DFT results

Formula & Symmetry & Theory & Remark & Result \\
\hline
monoclinic Sb$_{3}$Te$_{5}$ & Cm & r²SCAN+rVV10 & - & total magnetic moment 0.00 μB/formula unit \\
monoclinic TiKF$_{5}$ & C2/c & r²SCAN & - & total magnetic moment per formula unit 0.00 μB \\
C14 Mn$_{2}$Nb & - & BEEF-vdW & in its own antiferromagnetic order & total spin moment per formula unit 0.00 μB \\
tetragonal manganese selenide (MnSe) & P4/nmm & HSE06 & - & total spin moment 0.00 μB/formula unit \\
cubic strontium yttrium ruthenate (Sr$_{2}$YRuO$_{6}$) & Fm-3m & r²SCAN & - & magnetic moment per formula unit 0.00 μB \\
CeAgCd2 & Fm-3m, #225 & HSE06 & other calculations of this phase find no net moment & total magnetic moment 1.07 μB/formula unit \\
Li2Mn3Te4 & C2/m & r²SCAN+rVV10 & - & net magnetic moment 0.00 μB/formula unit \\
tetragonal Sn$_{2}$Fe$_{3}$Mn$_{3}$N$_{2}$ & P-4m2 & PBEsol & another spin order may be lower & total magnetic moment 11.20 μB/formula unit \\